We ran PBE+D3(BJ) on ordered In0.25Ga0.75Te (space group P3m1, No. 156) and found that its cell volume V is 248.3 Å³ and its number of atoms in the cell is 8.
When vacancy-ordered double perovskite Rb2WCl6 is calculated with r²SCAN+SOC, the unit cell volume (Z = 4) is 998.9 Å³.
When TaV2NbO10 (space group Amm2) is calculated with DFT-PBE, the cell volume V is 445.6 Å³ and the number of formula units Z is 2.
We ran DFT (r2SCAN) on LuCuNiGe2 (space group I-4m2) and found that its unit cell volume is 157.8 Å³ and its number of formula units Z is 2.
When Na5HCl4 (space group R-3m, No. 166) is calculated with PET-OMat-S+D3(BJ) (machine-learned potential), the unit cell volume (hexagonal axes) is 608.1 Å³ and the number of formula units Z is 3.
We ran DFT (r2SCAN) on AgAuSn (space group R-3m, No. 166) and found that its conventional cell volume (hexagonal axes) is 391.3 Å³ and its number of atoms in the cell is 18.
We ran mBEEF on TiW2Al2 (space group P4/mbm, No. 127) and found that its cell volume (Z = 2) is 150.9 Å³.
We ran MACE-MPA-0 (machine-learned potential) on Pd4Cu5 (space group Immm, No. 71) and found that its unit-cell volume is 245.5 Å³ and its number of atoms in the cell is 18.